First-principles data

When YMg4In2 in P42/mnm is calculated with r2SCAN, the formation energy is -0.2 eV/atom.